Simulation summary

DFT-LDA run on Cs2MgPb (Cmcm) finished: unit cell volume (Z = 4) = 698.8 Å³
rev-vdW-DF2 run on ordered W0.5Mo0.5S2 (P-6m2) finished: unit cell volume (6 atoms) = 107.9 Å³
GGA-PBE run on cubic Cs2AgBiBr6 finished: unit cell volume (40 atoms) = 1512 Å³
AM05 run on Au7Ge (Fm-3m) finished: unit cell volume (32 atoms) = 545.6 Å³, volume per atom = 17.05 Å³
r²SCAN run on Pb2HgS3 (I4/mmm) finished: unit cell volume = 305.7 Å³, number of formula units Z = 2
LAK run on KMgAlP2 (I-4m2) finished: unit cell volume = 235.3 Å³, number of formula units Z = 2
GGA-PBE run on InAlN2 (R-3m) finished: unit cell volume (hexagonal axes) = 128.6 Å³, number of formula units Z = 3
PET-MAD-S 1.6 (machine-learned potential) run on Ag2SiTe3 (Cm) finished: unit cell volume = 366.8 Å³, number of formula units Z = 2
r2SCAN+rVV10 run on Nb3Te4 (P63/m) finished: unit cell volume (14 atoms) = 364.1 Å³
HSEsol run on Cs2KMnF6 (Fm-3m) finished: unit cell volume (40 atoms) = 720.0 Å³
HSEsol run on cubic CdTe (F-43m) finished: unit cell volume = 271.8 Å³, number of formula units Z = 4, volume per atom = 33.97 Å³
r2SCAN+rVV10 run on Ba4Sr8Ca (R-3m) finished: unit cell volume (hexagonal axes, Z = 3) = 2180 Å³
r2SCAN+rVV10 run on Li3PaSn2Te6 (C2/m) finished: unit cell volume (Z = 2) = 697.7 Å³
HSEsol run on spinel Sn3N4 finished: unit cell volume (Z = 8) = 715.7 Å³
MACE-MPA-0 (machine-learned potential) run on ordered Sr0.5Ca0.5Zr0.5Ti0.5O3 (I-4) finished: unit cell volume = 258.5 Å³, number of atoms in the cell = 20
r²SCAN run on Ru2SbP (Pmn21) finished: unit cell volume = 127.0 Å³, number of formula units Z = 2
r²SCAN run on ordered AgHg2In0.5Ga0.5Se4 (Pm) finished: unit cell volume = 448.4 Å³, number of atoms in the cell = 16, volume per atom = 28.02 Å³
r²SCAN run on FrNa2 (Imma) finished: unit cell volume = 749.9 Å³, number of formula units Z = 4, volume per atom = 62.49 Å³
HSEsol run on Be (P63/mmc) finished: unit cell volume (2 atoms) = 15.64 Å³
vdW-DF3-opt2 run on Ni3Sn-type Sc3In finished: unit cell volume = 180.1 Å³, number of atoms in the cell = 8
GGA-PBEsol run on KMgZnBO3Br2 (R3) finished: unit cell volume (hexagonal axes) = 609.0 Å³, number of atoms in the cell = 27
PET-OMat-S (machine-learned potential) run on TiNiSi4 (R-3m) finished: unit cell volume (hexagonal axes) = 267.2 Å³, number of formula units Z = 3
MACE-MPA-0 (machine-learned potential) run on MgSnN2 (R3m) finished: unit cell volume (hexagonal axes) = 175.4 Å³, number of formula units Z = 3, volume per atom = 14.62 Å³
r²SCAN run on Li4SrCS (P-6m2) finished: unit cell volume (Z = 1) = 122.7 Å³
r²SCAN run on BaPd4As2 (Cmmm) finished: unit cell volume = 284.1 Å³, number of atoms in the cell = 14
r²SCAN run on KBa2H2I3 (I4mm) finished: unit cell volume = 557.4 Å³, number of formula units Z = 2, volume per atom = 34.84 Å³
HSE run on Ta2VN3 (P-62c) finished: unit cell volume (Z = 2) = 126.6 Å³
GGA-PBE run on BaB6 (Pm-3m) finished: unit cell volume = 78.10 Å³, number of formula units Z = 1
r2SCAN+SOC run on IrRhIn2 (Pmmm) finished: unit cell volume (Z = 1) = 66.46 Å³
r²SCAN run on ThGeSe (I4/mmm) finished: unit cell volume = 291.1 Å³, number of formula units Z = 4, volume per atom = 24.26 Å³
GGA-PBE run on TaNbRu5Pt (Pmm2) finished: unit cell volume = 119.1 Å³, number of atoms in the cell = 8
PET-MAD-S 1.6 (machine-learned potential) run on B2PSb (P3m1) finished: unit cell volume = 236.7 Å³, number of atoms in the cell = 16, volume per atom = 14.79 Å³